DD-RSH-CAM gives an interstitial Ni atom in t-zirconia (remark: further charges may be stable) a charge-state transition level (1+/2+) referenced to the VBM of 5.12 eV and a charge-state transition level (1+/2+) under the CBM of 1.53 eV.

r2SCAN+rVV10 predicts that Ti$_2$NbTe$_6$ in C2/m has a magnetization M of 0.0 μB/atom.

r2SCAN meta-GGA gives CaPtCd in Pnma a CIELAB lightness of 78, a redness (a*) of 2, a b* value of 2 and a C* of 2.

r2SCAN+rVV10 gives C$_{11}$H$_{15}$NO$_4$ in P2$_1$ a carbon 2p occupation number per atom of 2.7, an occupied C 2p band center relative to the valence band maximum of -5.05 eV, a hydrogen 1s occupation number per atom of 0.6, an occupied H 1s band center relative to the valence band maximum of -5.84 eV, an oxygen 2p occupation number per atom of 4.7 and an occupied O 2p band center relative to the valence band maximum of -3.56 eV.